Calculated properties

We ran PBEsol on Mo5V (C2/m) and found that its cell volume is 179.3 Å³ and its number of atoms in the cell is 12. We ran vdW-DF2 on ScPt2Co (P4/mmm) and found that its cell volume is 65.91 Å³ and its number of atoms in the cell is 4. When Hf3VC4 (Pm-3m) is calculated with r2SCAN, the cell volume is 93.50 Å³ and the number of atoms in the cell is 8. We ran r2SCAN+U on NaNdVO4 (P-42_1m) and found that its cell volume is 349.7 Å³ and its number of formula units Z is 4.